With G₀W₀@r²SCAN, we obtain for AgMg2GaS4 (I-42m) a p-type Fermi surface complexity factor N_v*K* from G0W0 of 3.3, a G₀W₀ quasiparticle hole mass in the direction of smallest mass of 2.08 m_e, a G0W0 hole effective mass along the heaviest direction of 4.43 m_e, an assured N_v*K* for holes from single-shot GW of 3.3 and an assured hole DOS mass m_dh from single-shot GW of 5.57 m_e.